First-principles data

| crystal | method | remark | result |
|---|---|---|---|
| Cmce Ga(111) on Cmcm NaAlF4(010) | r2SCAN+rVV10 | this method failed a lab check: work of separation | work of separation 0.254 J/m² |
| P-3m1 BaMg2Bi2(10-11) on top of Pnma SrTa2O6(100) | r2SCAN+rVV10 | - | work of separation 0.78 J/m²; shortest distance across 1.99 Å |
| I-4 Ni3P(101) on top of P6_3/mmc Hf(0001) | r2SCAN+rVV10 | - | work of separation 4.49 J/m²; shortest distance across 2.47 Å; contact potential 0.37 eV |
| Pnma Sr2Sn(001) on top of Pm-3m TlBr(100) | r2SCAN+rVV10 | - | work of separation 0.97 J/m²; shortest distance across 2.94 Å |
| Pm-3m HfRu(100) on top of Pnma Sr3SiO(010) | r2SCAN+rVV10 | this method failed a lab check: work of separation | work of separation 1.56 J/m² |
| I41/amd YSi2(001) on Pm-3n W(100) | r2SCAN+rVV10 | - | work of separation 4.06 J/m²; shortest distance across 2.38 Å; contact potential -0.59 eV |
| Cmcm Hf3AlN(001) on top of Pnma LaYO3(100) | r2SCAN+rVV10 | this method failed a lab check: work of separation | work of separation 2.05 J/m² |
| I-43m Li3NbO4(100) on top of Pnma Cs2S(001) | r2SCAN+rVV10 | - | work of separation 0.41 J/m²; shortest distance across 2.61 Å; interface dipole 1.34 eV |
| Pmc21 ScAlN2(100) [wurtzite (11-20)] on F-43m CdTe(110) | r2SCAN+rVV10 | - | work of separation 0.73 J/m²; shortest distance across 2.18 Å; interface dipole -1.76 eV |
| Pm-3m ScAl3(111) on top of P-3m1 La2O3(0001) | r2SCAN+rVV10 | this method failed a lab check: work of separation | work of separation 1.06 J/m² |
| Fd-3m Bi2Ir2O7(111) on top of P6_3/m Si3N4(0001) | r2SCAN+rVV10 | this method failed a lab check: work of separation | work of separation 3.33 J/m² |
| Pnma Ca2SiO4(010) on top of R-3m RbYS2(10-14) | r2SCAN+rVV10 | - | work of separation 0.891 J/m²; shortest distance across 2.18 Å; interface dipole -0.637 eV |
| Cm InGa3N4(010) [wurtzite (11-20)] on top of Cmc2_1 Ca3Ti2O7(100) | r2SCAN+rVV10 | - | work of separation 2.29 J/m²; shortest distance across 2.02 Å; interface dipole 3.16 eV |
| Fm-3m Li2O(111) on Fddd Ag2SO4(001) | r2SCAN+rVV10 | - | work of separation 0.778 J/m²; shortest distance across 1.89 Å; interface dipole -2.15 eV |
| P6_3/mmc Ru(0001) on top of P6_3/mmc Cr2AlC(0001) | r2SCAN+rVV10 | - | work of separation 5.62 J/m²; shortest distance across 2.30 Å; contact potential 0.40 eV |
| F-43m ZnSe(110) on Pm-3m BaSnO3(100), fit 3 | r2SCAN+rVV10 | - | work of separation 0.749 J/m²; shortest distance across 1.99 Å; interface dipole 0.838 eV |
| Fm-3m RbF(100) on top of Fm-3m BaO(100), coincidence cell 2 | r2SCAN+rVV10 | - | work of separation 0.254 J/m²; shortest distance across 3.18 Å; interface dipole -0.527 eV |
| Pnma SnSe(100) on R-3 NaBiO3(0001) | r2SCAN+rVV10 | - | work of separation 0.38 J/m²; shortest distance across 2.90 Å; interface dipole 0.70 eV |
| TiN(001)–olivine-type BeAl2O4(100) interface | r2SCAN+rVV10 | this method failed a lab check: a work of adhesion's change between two substrates | work of separation 1.24 J/m²; work of adhesion (at most twice the metal's surface energy) 1.24 J/m²; contact angle 108 degrees |
| Pm-3m NdZn(110) on top of F-43m InAs(110) | r2SCAN+rVV10 | this method failed a lab check: work of separation | work of separation 1.57 J/m² |
| P-3m1 PdTe2(0001) on top of Fm-3m MgO(100) | r2SCAN+rVV10 | this method failed a lab check: work of separation | work of separation 0.373 J/m² |
| Fd-3m C(100) on top of P6_3/mmc AgAlO2(11-20) | r2SCAN+rVV10 | - | work of separation 1.84 J/m²; shortest distance across 1.44 Å; interface dipole 1.27 eV |
| R-3m HgIn(11-20) on top of P6_3/mmc Ti2InN(0001), coincidence cell 3 | r2SCAN+rVV10 | - | work of separation 3.24 J/m²; shortest distance across 2.85 Å; contact potential -0.847 eV |
| I4/mmm WSi2(001) on P63/mmc WS2(0001) | r2SCAN+rVV10 | this method failed a lab check: work of separation | work of separation 0.516 J/m² |